First-principles data

At the HSE06 level, the (1 0 3) face of AgCuCdGeSe₄ (space group I4̄) (outermost layer Ag, subsurface Se, from the bulk band edges) shows a surface electron affinity of 4.8 eV.
At the r²SCAN level, Rb2RaTa2O7 (space group I4/mmm) shows a formation energy of -2.9 eV/atom.
At the r²SCAN level, CrFe₃Ni₆ (space group P2₁/m) shows a formation energy of 0.0 eV/atom.
According to r²SCAN, YPt₅ (space group Cmmm) has a nearest neighbours (Pt–Pt) of 2.77 Å and a nearest neighbours (Y–Pt) of 2.85 Å.
According to r²SCAN+rVV10, C₉H₁₃ClNO₂P (space group P1̄) has a hole mass (along b) of 3.8 m_e.
According to PBEsol, DyZr₂N₃ (space group P3̄m1) has a calculated band gap of 0.0 eV.
According to LDA, Rh₅Ni (space group P4/mmm) (remark: doubtful: it includes the strain energy of another functional's geometry) has a formation energy of 0.0 eV/atom.
At the r²SCAN level, Eu(HF₂)₂ (space group Fddd) shows a field gradient Vzz (Eu) of 3.94 ×10²¹ V/m², a field gradient's asymmetry (Eu) of 0.07, a quadrupole coupling size (Eu) of 86.0 MHz, a highest NQR line (Eu) of 25.8 MHz, a field gradient Vzz (H) of 0.88 ×10²¹ V/m² and a field gradient's asymmetry (H) of 0.00.
At the PET-OMAD-S (machine-learned potential) level, ordered Sr₀.₅Ca₀.₅Ag₂GeS₄ (space group P222) shows a formation energy of -0.7 eV/atom.
According to r²SCAN, a dilute As dopant in ThRu₂Si₂ (space group I4/mmm) (remark: it replaces Si) has a heat of solution at saturation of -0.14 eV and a change of volume of 1.4 Å³ per solute atom.
According to HSE06, HgGaI (space group P3m1) has a calculated band gap of 0.0 eV.
According to HSE06, the (0 1 0) face of Cs₂HgI₄ (space group P2₁/m) (outermost layer I, subsurface Cs₂HgI₂, from the bulk band edges) has a surface ionization energy of 6.3 eV.
According to r²SCAN, Ca₂H₃Cl (space group P3̄m1) has a density of 2.35 g/cm³, an energy above competing phases of 19 meV/atom and a cohesive energy of 3.27 eV/atom.
At the r²SCAN+rVV10 level, C₁₅H₁₃BrO₅S (space group P1̄) shows an energy above hull of 276 meV/atom, a cohesive energy of 4.94 eV/atom and a density of 1.80 g/cm³.
At the r²SCAN level, Rb₂PbF₄ (space group Pbam) shows an electrons per atom (filled shells, Rb 4p) of 6.0, a band centre from the valence band top (filled shells, Rb 4p) of -8.73 eV, an electrons per atom (filled shells, Pb 6s) of 1.9, a band centre from the valence band top (filled shells, Pb 6s) of -4.87 eV, an electrons per atom (filled shells, Pb 6p) of 0.7 and a band centre from the valence band top (filled shells, Pb 6p) of -3.17 eV.
According to r²SCAN+rVV10, Sc₃Sb₂Te (space group Immm) has a colour CIELAB (L*) of 68, a colour CIELAB (a*) of 0.00, a colour CIELAB (b*) of -3 and a colour CIELAB (C*) of 3.